Calculated properties

At the PBEsol level, ordered Hf0.5Ti0.5O2 in I-4m2 shows a unit-cell volume of 150.8 Å³ and a number of atoms in the cell of 12.
According to PBEsol, Pt2CoPdNi4Si4 in I4mm has a unit-cell volume of 290.9 Å³ and a number of atoms in the cell of 24.